When orthorhombic Ga4PdSc (Cmcm) is calculated with r²SCAN, the absorption of a small sphere in water (400 to 700 nm) is 11 μm²/μm³ and the absorption of a small sphere in water (700 to 1350 nm) is 3.7 μm²/μm³. We ran r²SCAN+rVV10 on monoclinic RhGeS3 (P21/m) and found that its absorption of a small sphere in water (400 to 700 nm) is 12 μm²/μm³ and its absorption of a small sphere in water (700 to 1350 nm) is 3.0 μm²/μm³.